Simulation summary

- GeSbSe (Pnna, no. 52), calculated at 600 K: r2SCAN+rVV10 lattice heat conductivity 0.92 W/m·K, isotopically pure κph 0.93 W/m·K, polycrystalline lattice thermal conductivity (100 nm grain size) 0.69 W/m·K, lattice thermal diffusivity αL 0.67 mm²/s, CV/V 1.38 MJ/(m³ K), heat-capacity-weighted anharmonic phonon linewidth as a percentage of frequency 3.2
- CsUV3O11 (P21/c): r2SCAN+rVV10 mean atoms-in-molecules (AIM) basin volume for Cs 36.0 Å³, mean atoms-in-molecules (AIM) basin volume for U 14.1 Å³, mean atoms-in-molecules (AIM) basin volume for V 6.7 Å³, mean atoms-in-molecules (AIM) basin volume for O 14.6 Å³
- PtSi/InAlAs2(001) metal-semiconductor junction: r2SCAN with HSE06 band edges (remark: this method failed a lab check: a barrier's change between two contacts on one III–V crystal; this method failed a lab check: a barrier's change between two nitrides or other such compounds on Si or Ge) n-SBH 0.67 eV, p-SBH 0.69 eV
- CaYMn2O6 (Pmn2_1, no. 31): r2SCAN+U elastic stiffness C11 281 GPa, elastic stiffness C12 144 GPa, elastic stiffness C13 151 GPa, elastic stiffness C22 273 GPa, elastic stiffness C23 127 GPa, elastic stiffness C33 290 GPa